Calculations on Al3GaSb2As2 [Amm2, no. 38] with PBEsol yield a unit cell volume of 412.9 Å³ and a number of atoms in the cell of 16. Calculations on titanium molybdenum aluminum nitride (TiMo2AlN4) [P3m1, no. 156] with r²SCAN+SOC yield a unit cell volume (8 atoms) of 92.90 Å³ and a volume per atom of 11.61 Å³. Calculations on CdBe2O3 [Pbcn] with r2SCAN yield a cell volume (24 atoms) of 217.2 Å³. Calculations on tin(IV) selenide (SnSe2) [Fdd2, no. 43] with r2SCAN yield a cell volume V (24 atoms) of 780.4 Å³. Calculations on YAuGe [Cmcm] with PBEsol yield a unit-cell volume (12 atoms) of 248.3 Å³ and a volume per atom of 20.69 Å³. Calculations on bismuth indate (BiInO3) [Pnma, no. 62] with MACE-MPA-0 (machine-learned potential) yield a conventional cell volume (20 atoms) of 283.8 Å³. Calculations on zinc orthovanadate (Zn3V2O8) [P-1, no. 2] with HSE06 yield a unit cell volume (Z = 1) of 163.6 Å³. With PET-MAD-S 1.6 (machine-learned potential), we obtain for magnesium lanthanum gold germanide (MgLaAuGe2) [I-4m2, no. 119] a unit cell volume (10 atoms) of 211.5 Å³.